CH4LiO3P (space group P21/c) | r2SCAN+rVV10 | gap slope with pressure: 161 meV/GPa | computed gap slope with log volume: -3.14 eV | hydrostatic bulk modulus: 19.5 GPa
K2PbO2 (space group P-1) | r²SCAN | gap slope with pressure: 3.1 meV/GPa | computed gap slope with log volume: -0.07 eV | computed least direct gap slope with log volume: -0.07 eV | hydrostatic bulk modulus: 23.4 GPa
Ga2Se2S (space group Cc) | r²SCAN | gap slope with pressure: 53.1 meV/GPa | computed gap slope with log volume: -1.86 eV | computed least direct gap slope with log volume: -1.86 eV | hydrostatic bulk modulus: 35.0 GPa
ordered KSbSe1.5S0.5 (space group P1) | r2SCAN+rVV10 | gap slope with pressure: -128 meV/GPa | computed gap slope with log volume: 2.26 eV | computed least direct gap slope with log volume: 2.59 eV | hydrostatic bulk modulus: 17.7 GPa
RuBi4Br2 (space group C2/m) | r2SCAN+rVV10 | gap slope with pressure: -160 meV/GPa | computed gap slope with log volume: 2.89 eV | computed least direct gap slope with log volume: 2.85 eV | hydrostatic bulk modulus: 18.1 GPa
Cu2CrS4 (space group I-42m) | r2SCAN+rVV10 | gap slope with pressure: 15.5 meV/GPa | computed gap slope with log volume: -0.43 eV | computed least direct gap slope with log volume: -0.15 eV | hydrostatic bulk modulus: 28.0 GPa
Mg2SbO2(AsO4) (space group Cmcm) | r²SCAN | gap slope with pressure: 15.4 meV/GPa | computed gap slope with log volume: -1.30 eV | computed least direct gap slope with log volume: -1.37 eV | hydrostatic bulk modulus: 84.4 GPa
CsTi2(PO3F)2(PO4)F2 (space group P2/c) | r²SCAN | gap slope with pressure: 87.9 meV/GPa | computed gap slope with log volume: -2.01 eV | computed least direct gap slope with log volume: -2.02 eV | hydrostatic bulk modulus: 22.9 GPa
GaCr5S8 (space group Cm) | r²SCAN | gap slope with pressure: -20.7 meV/GPa | computed gap slope with log volume: 1.05 eV | computed least direct gap slope with log volume: 1.54 eV | log moment slope with log volume: 0.29 | hydrostatic bulk modulus: 50.4 GPa
Ca2VF8 (space group C2/m) | r2SCAN+U | gap slope with pressure: -6.1 meV/GPa | computed gap slope with log volume: 0.46 eV | computed least direct gap slope with log volume: 0.44 eV | log moment slope with log volume: 0.08 | hydrostatic bulk modulus: 74.8 GPa
K2P2O5F2 (space group C2/c) | r²SCAN | gap slope with pressure: 136 meV/GPa | computed gap slope with log volume: -2.39 eV | computed least direct gap slope with log volume: -2.93 eV | hydrostatic bulk modulus: 17.5 GPa
CsMnP4O12 (space group P21) | r2SCAN+U | gap slope with pressure: 0.4 meV/GPa | computed gap slope with log volume: -0.01 eV | computed least direct gap slope with log volume: 0.00 eV | log moment slope with log volume: 0.06 | hydrostatic bulk modulus: 34.4 GPa
Y(OH)Se (space group P21/m) | r²SCAN | gap slope with pressure: -17.5 meV/GPa | computed gap slope with log volume: 1.15 eV | computed least direct gap slope with log volume: 1.41 eV | hydrostatic bulk modulus: 65.5 GPa
MgTe (space group I4/m) | r2SCAN+rVV10 | gap slope with pressure: 120 meV/GPa | computed gap slope with log volume: -3.15 eV | computed least direct gap slope with log volume: -3.15 eV | hydrostatic bulk modulus: 26.1 GPa
Ga3AlN4 (space group Pm) | r²SCAN | gap slope with pressure: 35.9 meV/GPa | computed gap slope with log volume: -7.22 eV | computed least direct gap slope with log volume: -7.22 eV | hydrostatic bulk modulus: 201 GPa
Na2NiV2O4F6·2H2O (space group P21/c) | r2SCAN+U | gap slope with pressure: -57.3 meV/GPa | computed gap slope with log volume: 2.80 eV | computed least direct gap slope with log volume: 3.08 eV | log moment slope with log volume: -0.04 | hydrostatic bulk modulus: 48.9 GPa
CaAl2O4 (space group P21) | r²SCAN | gap slope with pressure: 61.2 meV/GPa | computed gap slope with log volume: -5.08 eV | hydrostatic bulk modulus: 83.1 GPa
C8H18Si2 (space group P21/c) | r2SCAN+rVV10 | gap slope with pressure: -135 meV/GPa | computed gap slope with log volume: 1.14 eV | computed least direct gap slope with log volume: 1.14 eV | hydrostatic bulk modulus: 8.4 GPa
SmFeGe2O7 (space group P21/c) | r2SCAN+U (remark: 4f levels left out; 4f moments left out) | gap slope with pressure: 0.6 meV/GPa | computed gap slope with log volume: -0.09 eV | computed least direct gap slope with log volume: -0.07 eV | log moment slope with log volume: 0.02 | hydrostatic bulk modulus: 139 GPa
BaSr2Fe2O6 (space group I4/mmm) | r2SCAN+U | gap slope with pressure: -12.1 meV/GPa | computed gap slope with log volume: 1.40 eV | computed least direct gap slope with log volume: -1.23 eV | log moment slope with log volume: 0.15 | hydrostatic bulk modulus: 116 GPa
K3Co(NO2)6 (space group Fm-3) | r2SCAN+U | gap slope with pressure: -25.4 meV/GPa | computed gap slope with log volume: 0.68 eV | computed least direct gap slope with log volume: 0.73 eV | hydrostatic bulk modulus: 26.8 GPa
Y3ScO6 (space group Cmc21) | r²SCAN | gap slope with pressure: 2.2 meV/GPa | computed gap slope with log volume: -0.33 eV | computed least direct gap slope with log volume: -0.33 eV | hydrostatic bulk modulus: 147 GPa
Na3Fe2S4 (space group Pnma) | r²SCAN | gap slope with pressure: -27.5 meV/GPa | computed gap slope with log volume: 0.73 eV | computed least direct gap slope with log volume: 0.22 eV | log moment slope with log volume: 0.17 | hydrostatic bulk modulus: 26.5 GPa
LiSrBS3 (space group Pnma) | r²SCAN | gap slope with pressure: -20.9 meV/GPa | computed gap slope with log volume: 0.79 eV | computed least direct gap slope with log volume: 0.59 eV | hydrostatic bulk modulus: 37.9 GPa